| Crystal | Space group | Theory | Result |
|---|---|---|---|
| Pt10InPb | Pmmm | GGA-PBEsol | cell volume 191.1 Å³; number of atoms in the cell 12; volume per atom 15.93 Å³ |
| cubic gallium nitride | - | DFT-LDA | cell volume 92.10 Å³; number of atoms in the cell 8 |
| barium oxide (BaO) | P63/mmc, no. 194 | r2SCAN meta-GGA | cell volume 252.8 Å³; number of atoms in the cell 12; volume per atom 21.07 Å³ |
| wurtzite gallium arsenide | P63mc, no. 186 | GGA-PBE | cell volume (4 atoms) 95.95 Å³ |
| Re2SSe3 | Cm | rev-vdW-DF2 | cell volume 244.2 Å³; number of atoms in the cell 12 |
| H6 Ni1 O6 V1 | R3, no. 146 | r2SCAN+U+rVV10 | cell volume (hexagonal axes) 309.5 Å³; number of atoms in the cell 42 |
| As1 Cu1 Ga2 Te2 | I-4m2, no. 119 | r2SCAN meta-GGA | cell volume 308.8 Å³; number of formula units Z 2 |
| tungsten diphosphide (WP2) | C2/m, no. 12 | GGA-PBEsol | cell volume 173.3 Å³; number of atoms in the cell 12; volume per atom 14.44 Å³ |
| Ga1 In2 Sb3 | P3m1, no. 156 | HSE06 hybrid DFT | cell volume 395.3 Å³; number of formula units Z 2 |
| cubic perovskite SrNbO3 | - | r2SCAN meta-GGA | cell volume (Z = 1) 65.85 Å³; volume per atom 13.17 Å³ |
| As1 In4 N2 P1 | P-42m, no. 111 | DFT-LDA | cell volume (Z = 1) 161.7 Å³ |
| Hf1 O6 Sn2 Zr1 | P21/c, no. 14 | r2SCAN+rVV10 | cell volume 1102 Å³; number of formula units Z 8 |
| hexagonal Ce2Ni7 | - | r2SCAN meta-GGA | cell volume 501.1 Å³; number of formula units Z 4; volume per atom 13.92 Å³ |
| Li2 Na1 P3 Zn3 | Imm2, no. 44 | r2SCAN+rVV10 | cell volume 295.4 Å³; number of atoms in the cell 18; volume per atom 16.41 Å³ |
| Mg4 Pd3 Pt5 Zr4 | Cm, no. 8 | GGA-PBEsol | cell volume 561.1 Å³; number of atoms in the cell 32 |
| Bi1 O8 Sb1 Y2 | Cmmm, no. 65 | r2SCAN meta-GGA | cell volume 332.2 Å³; number of atoms in the cell 24 |